Compound & Symmetry & System & Functional & Result & experiment \\
\hline
rhombohedral Ba$_{2}$SrTeO$_{6}$ & R$\bar{3}$ & 300 K & r²SCAN & lattice contribution to the thermal conductivity 0.87 W/(m K); κ$_{L}$ (isotopically pure) 0.87 W/(m K); lattice thermal conductivity including grain-boundary scattering (100 nm grains) 0.86 W/(m K); lattice thermal diffusivity α$_{L}$ 0.41 mm²/s; ρc_v 2.12 MJ/(m³ K); heat-capacity-weighted anharmonic linewidth (% of frequency) 6.9 & - \\
BiCu2O2(PO4) & Pnma & at 300 K & r²SCAN & lattice contribution to the thermal conductivity 2.7 W/(m K); κ$_{L}$ (isotopically pure) 2.7 W/(m K); lattice thermal conductivity including grain-boundary scattering (100 nm grains) 2.2 W/(m K); lattice thermal diffusivity α$_{L}$ 1.1 mm²/s; ρc_v 2.55 MJ/(m³ K); heat-capacity-weighted anharmonic linewidth (% of frequency) 2.2 & - \\
tetragonal BeZnGe$_{2}$As$_{4}$ & I$\bar{4}$2m & 300 K & r²SCAN & κ$_{ph}$ ∥ a 31 W/(m K); LTC along the b-axis 31 W/(m K); κ$_{L}$ along c 24 W/(m K) & - \\
Gd6IrO12 & R-3 & at 300 K & r²SCAN & lattice contribution to the thermal conductivity 4.7 W/(m K); κ$_{L}$ (isotopically pure) 4.7 W/(m K); lattice thermal conductivity including grain-boundary scattering (100 nm grains) 3.0 W/(m K); lattice thermal diffusivity α$_{L}$ 2.0 mm²/s; ρc_v 2.39 MJ/(m³ K); heat-capacity-weighted anharmonic linewidth (% of frequency) 2.1 & - \\
rock-salt BaSe & Fm-3m & at 300 K & r²SCAN+rVV10 & lattice contribution to the thermal conductivity 9.6 W/(m K); κ$_{L}$ (isotopically pure) 9.8 W/(m K); lattice thermal conductivity including grain-boundary scattering (100 nm grains) 6.1 W/(m K); lattice thermal diffusivity α$_{L}$ 8.5 mm²/s; ρc_v 1.13 MJ/(m³ K); heat-capacity-weighted anharmonic linewidth (% of frequency) 0.91 & - \\
spinel CdCr$_{2}$Se$_{4}$ & - & 300 K & r²SCAN & lattice contribution to the thermal conductivity 8.3 W/(m K); κ$_{L}$ (isotopically pure) 8.5 W/(m K); lattice thermal conductivity including grain-boundary scattering (100 nm grains) 3.8 W/(m K); lattice thermal diffusivity α$_{L}$ 4.8 mm²/s; ρc_v 1.72 MJ/(m³ K); heat-capacity-weighted anharmonic linewidth (% of frequency) 0.80 & thermal conductivity 3 W/(m K) (spinel, polycrystal, 298 K, hot-pressed, >90% dense, comparison method) \\
monoclinic Sr$_{4}$Zr$_{4}$O$_{11}$ & Pm & 300 K & r²SCAN & κ$_{ph}$ ∥ a 2.7 W/(m K); LTC along the b-axis 2.1 W/(m K); κ$_{L}$ along c 2.7 W/(m K) & - \\
rhombohedral Mn$_{2}$InTaO$_{6}$ & R3 & 600 K & r²SCAN+U & κ$_{ph}$ ∥ a 2.9 W/(m K); LTC along the b-axis 2.9 W/(m K); κ$_{L}$ along c 2.8 W/(m K) & - \\